{"formula": "MgZn2O3", "sg": "P3m1", "xc": "PET-OMAD-S+D3(BJ) (machine-learned potential)", "unit cell volume [Å³]": 69.69, "number of atoms in the cell": 6}
{"formula": "Re2Co2Pd2GaAl", "sg": "P-4m2", "xc": "DFT-r2SCAN", "unit cell volume [Å³]": 108.9, "number of formula units Z": 1, "volume per atom [Å³]": 13.61}
{"formula": "Al3Ga3S6Te2Se", "sg": "Cm", "xc": "DFT-r2SCAN", "volume of the unit cell (30 atoms) [Å³]": 730.1, "volume per atom [Å³]": 24.34}
{"formula": "CaPb2", "sg": "P63/mmc", "xc": "DFT-r2SCAN", "volume of the unit cell [Å³]": 193.1, "number of formula units Z": 2}
{"formula": "LuV4Fe4Al4", "sg": "I4/mmm", "xc": "DFT-PBE", "unit cell volume (26 atoms) [Å³]": 364.8}
{"formula": "GeScSbTe4", "sg": "R3m", "xc": "DFT (LDA)", "volume of the conventional unit cell (hexagonal axes, Z = 3) [Å³]": 598.5, "volume per atom [Å³]": 28.50}
{"formula": "Ac2NiMnO6", "sg": "R-3", "xc": "r2SCAN+U", "unit cell volume (hexagonal axes, 30 atoms) [Å³]": 364.5}
{"formula": "Sn2Te2Se", "sg": "C2/m", "xc": "r2SCAN+rVV10", "unit cell volume [Å³]": 298.0, "number of atoms in the cell": 10}
{"formula": "tetragonal SrSnO3", "sg": "I4/mcm", "xc": "PET-MAD-S 1.6 (machine-learned potential)", "unit cell volume [Å³]": 265.1, "number of formula units Z": 4}
{"formula": "LiCu2F6", "sg": "P321", "xc": "DFT-PBEsol", "remark": "doubtful", "volume of the unit cell [Å³]": 94.01, "number of atoms in the cell": 9}
{"formula": "AgPt2Se3", "sg": "P-3m1", "xc": "r2SCAN+rVV10", "unit cell volume (Z = 2) [Å³]": 244.1}
{"formula": "MgSnO3", "sg": "R3m", "xc": "DFT-r2SCAN", "unit cell volume (hexagonal axes, Z = 3) [Å³]": 199.4}
{"formula": "Li3Ti3Ta5Ir8Si8", "sg": "Pmm2", "xc": "DFT-r2SCAN", "unit cell volume (27 atoms) [Å³]": 417.4}
{"formula": "SnPbPBr", "sg": "P2/m", "xc": "DFT-PBEsol", "volume of the unit cell [Å³]": 218.9, "number of formula units Z": 2}
{"formula": "ordered Hg0.5Cd0.5Se", "sg": "P63mc", "xc": "PBE+D3(BJ)", "volume of the conventional unit cell (8 atoms) [Å³]": 232.0, "volume per atom [Å³]": 29.00}
{"formula": "byströmite (MgSb2O6)", "xc": "DFT-r2SCAN", "volume of the unit cell (18 atoms) [Å³]": 201.4, "volume per atom [Å³]": 11.19}